Zn3InN3 [I41/amd] was studied in r2SCAN, where its unit cell volume equals 1435 Å³ and its number of formula units Z equals 16.
Within BEEF-vdW, Pb7O4(BO3)Br3 [C2/c] (remark: it relaxed far from the starting structure) is found to have a unit cell volume (144 atoms) of 3430 Å³ and a volume per atom of 23.82 Å³.